First-principles data

* BaDyFe$_4$O$_7$ (P1): r2SCAN+U 5p orbital population per Ba atom (occupied states) 5.9, occupied Ba 5p band centre relative to the VBM -12.82 eV, 5d orbital population per Dy atom (occupied states) 1.2, occupied Dy 5d band centre relative to the VBM -4.49 eV, 3d orbital population per Fe atom (occupied states) 6.1, occupied Fe 3d band centre relative to the VBM -4.43 eV
* SrPtAu11 (C2/m): DFT (r2SCAN) 5d orbital population per Pt atom (occupied states) 9.2, band center ε_5d − E$_F$ of occupied Pt states -2.80 eV, 5d orbital population per Au atom (occupied states) 9.8, band center ε_5d − E$_F$ of occupied Au states -4.20 eV
* SrCu$_2$Zn (Pmmn): DFT (r2SCAN) 3d orbital population per Cu atom (occupied states) 9.8, band center ε_3d − E$_F$ of occupied Cu states -3.16 eV, 3d orbital population per Zn atom (occupied states) 10, band center ε_3d − E$_F$ of occupied Zn states -7.42 eV
* CaBi$_2$PdO$_6$ (R3): DFT (r2SCAN) 2p orbital population per O atom (occupied states) 5.0, occupied O 2p band centre relative to the VBM -2.93 eV
* PtGa$_5$ (I4/mcm): DFT (r2SCAN) 5d orbital population per Pt atom (occupied states) 8.8, band center ε_5d − E$_F$ of occupied Pt states -4.69 eV, 4s orbital population per Ga atom (occupied states) 1.1, band center ε_4s − E$_F$ of occupied Ga states -6.31 eV, 4p orbital population per Ga atom (occupied states) 2.0, band center ε_4p − E$_F$ of occupied Ga states -4.39 eV
* Ca$_2$MgPoO$_6$ (P2$_1$/c): DFT (r2SCAN) 6p orbital population per Po atom (occupied states) 1.3, occupied Po 6p band centre relative to the VBM -4.28 eV, 2p orbital population per O atom (occupied states) 5.2, occupied O 2p band centre relative to the VBM -1.46 eV
* BaSr2Al4 (Immm): DFT (r2SCAN) 5p orbital population per Ba atom (occupied states) 6.0, band center ε_5p − E$_F$ of occupied Ba states -13.43 eV, 3p orbital population per Al atom (occupied states) 2.8, band center ε_3p − E$_F$ of occupied Al states -1.43 eV
* LaIr$_2$Ge$_2$ (P4/nmm): DFT (r2SCAN) 5d orbital population per La atom (occupied states) 2.1, band center ε_5d − E$_F$ of occupied La states -2.90 eV, 4f orbital population per La atom (occupied states) 0.2, band center ε_4f − E$_F$ of occupied La states -1.97 eV, 5d orbital population per Ir atom (occupied states) 8.1, band center ε_5d − E$_F$ of occupied Ir states -2.95 eV
* HfPt$_6$Zn (P4/mmm): DFT (r2SCAN) 5d orbital population per Hf atom (occupied states) 3.0, band center ε_5d − E$_F$ of occupied Hf states -3.75 eV, 5d orbital population per Pt atom (occupied states) 9.0, band center ε_5d − E$_F$ of occupied Pt states -3.45 eV, 3d orbital population per Zn atom (occupied states) 10, band center ε_3d − E$_F$ of occupied Zn states -7.08 eV
* Ca$_2$Pd$_4$CuAs$_3$ (P-4m2): DFT (r2SCAN) 4d orbital population per Pd atom (occupied states) 9.3, band center ε_4d − E$_F$ of occupied Pd states -3.50 eV, 3d orbital population per Cu atom (occupied states) 9.8, band center ε_3d − E$_F$ of occupied Cu states -2.48 eV, 4s orbital population per As atom (occupied states) 1.7, band center ε_4s − E$_F$ of occupied As states -11.68 eV
* Y$_2$Pd$_2$Ge$_3$ (Cmcm): DFT (r2SCAN) 4p orbital population per Ge atom (occupied states) 2.9, band center ε_4p − E$_F$ of occupied Ge states -3.36 eV
* Hf$_3$NiPd$_2$GaAl$_2$ (Amm2): DFT (r2SCAN) 5d orbital population per Hf atom (occupied states) 2.9, band center ε_5d − E$_F$ of occupied Hf states -2.71 eV, 3d orbital population per Ni atom (occupied states) 8.9, band center ε_3d − E$_F$ of occupied Ni states -2.42 eV, 4d orbital population per Pd atom (occupied states) 9.1, band center ε_4d − E$_F$ of occupied Pd states -4.37 eV
* Ba$_2$LuCmO$_6$ (Fm-3m): DFT (r2SCAN) Cm 6d electron count per atom (filled states) 1.5, Cm 6d band centre vs. E$_F$ (occupied states) -3.57 eV, Cm 5f electron count per atom (filled states) 6.8, Cm 5f band centre vs. E$_F$ (occupied states) -2.40 eV, 2p orbital population per O atom (occupied states) 4.9, band center ε_2p − E$_F$ of occupied O states -2.72 eV
* Pd$_2$HfSn (Pmmn): DFT (r2SCAN) 4d orbital population per Pd atom (occupied states) 9.3, band center ε_4d − E$_F$ of occupied Pd states -3.74 eV, 5d orbital population per Hf atom (occupied states) 2.9, band center ε_5d − E$_F$ of occupied Hf states -3.02 eV, 5s orbital population per Sn atom (occupied states) 1.3, band center ε_5s − E$_F$ of occupied Sn states -8.45 eV
* Zn$_3$InGaO$_6$ (Cm): DFT (r2SCAN) 3d orbital population per Zn atom (occupied states) 9.9, occupied Zn 3d band centre relative to the VBM -4.39 eV, 5s orbital population per In atom (occupied states) 0.5, occupied In 5s band centre relative to the VBM -5.00 eV, 5p orbital population per In atom (occupied states) 0.7, occupied In 5p band centre relative to the VBM -3.39 eV
* CH$_4$O$_2$N$_2$ (P2$_1$2$_1$2$_1$): r2SCAN+rVV10 2p orbital population per N atom (occupied states) 3.7, occupied N 2p band centre relative to the VBM -6.03 eV